Calculated properties

compound & space group & theory & result \\
\hline
BaCuNiGa & R3m & r2SCAN & unit cell volume (hexagonal axes, Z = 3) 262.9 Å³ \\
SrCa2MoN4 & Pmn21 & PBEsol & volume of the conventional unit cell (Z = 2) 272.2 Å³ \\
InGa3P4 (indium gallium phosphide) & Pmm2 & PBEsol & volume of the conventional unit cell 170.5 Å³; number of formula units Z 1 \\
intermetallic CdGa & P-6m2 & WC & cell volume 40.10 Å³; number of formula units Z 1; volume per atom 20.05 Å³ \\
MgZnCd2Te4 & Cm & r2SCAN & unit cell volume 529.8 Å³; number of formula units Z 2 \\
CdI2-type GeI2 & P-3m1 & rev-vdW-DF2 & volume of the unit cell 107.1 Å³; number of formula units Z 1 \\
SnC5Si2 & I-4 & PET-OMAD-S (machine-learned potential) & unit cell volume (Z = 2) 163.0 Å³ \\
LiHfIrSi (lithium hafnium iridium silicide) & F-43m & PET-MAD-S 1.6+D3(BJ) (machine-learned potential) & unit-cell volume (Z = 4) 229.8 Å³ \\